Calculated properties

With r2SCAN, we obtain for Pb3Zn3WO6(PO4)2 (P321, No. 150) a mean phonon frequency ⟨ω⟩ for Pb atoms of 71 cm-1, a mean phonon frequency ⟨ω⟩ for Zn atoms of 186 cm-1, a mean phonon frequency ⟨ω⟩ for W atoms of 178 cm-1, a mean phonon frequency ⟨ω⟩ for P atoms of 621 cm-1 and a mean phonon frequency ⟨ω⟩ for O atoms of 457 cm-1.
Calculations on Na3GeTe3 (P21/c, No. 14) with r2SCAN+rVV10 yield a mean phonon frequency ⟨ω⟩ for Na atoms of 119 cm-1, a mean phonon frequency ⟨ω⟩ for Ge atoms of 187 cm-1 and a mean phonon frequency ⟨ω⟩ for Te atoms of 82 cm-1.
Calculations on GdLu7O12 (I212121, No. 24) with r2SCAN yield a mean phonon frequency ⟨ω⟩ for Gd atoms of 152 cm-1, a mean phonon frequency ⟨ω⟩ for Lu atoms of 142 cm-1 and a mean phonon frequency ⟨ω⟩ for O atoms of 420 cm-1.
With r2SCAN, we obtain for Gd5Y3O12 (I212121, No. 24) a mean phonon frequency ⟨ω⟩ for Gd atoms of 146 cm-1, a mean phonon frequency ⟨ω⟩ for Y atoms of 192 cm-1 and a mean phonon frequency ⟨ω⟩ for O atoms of 390 cm-1.